compound & symmetry & functional & remark & result \\
\hline
BaSrGa4H4 & P-3m1 & r²SCAN & - & magnetic moment 0.00 μB/formula unit \\
TaP & Fm-3m & r²SCAN & - & total spin moment 0.00 μB/formula unit \\
ScFe$_2$Si$_2$ & #57 & r²SCAN & - & total spin moment 0.00 μB per formula unit \\
MnNiPtIn & #216 & r²SCAN & - & M$_{tot}$ 4.70 μB per formula unit \\
manganese dioxide & #61 & r²SCAN & - & net magnetic moment 0.00 μB per formula unit \\
LaCr$_2$Si$_2$C & #123 & r²SCAN & other calculations of this phase find no net moment & total spin moment per formula unit 2.36 μB \\
Co$_4$PtNi & #25 & PBEsol & another spin order may be lower & magnetic moment 7.65 μB/formula unit \\
Fr₂KMnO₄ & P2₁/m & r2SCAN+U & - & magnetic moment 0.00 μB/formula unit \\
GeVTe$_3$ & #148 & r2SCAN+rVV10 & other calculations of this phase find no net moment & magnetic moment 2.00 μB/formula unit \\
CoAgCu$_2$ & #160 & PBEsol & another spin order may be lower & total spin moment per formula unit 1.64 μB \\
Mg$_4$VN$_4$ & #2 & r²SCAN & - & total spin moment 0.00 μB/formula unit \\
Re$_2$AlB & #63 & r²SCAN & - & net magnetic moment 0.00 μB/formula unit \\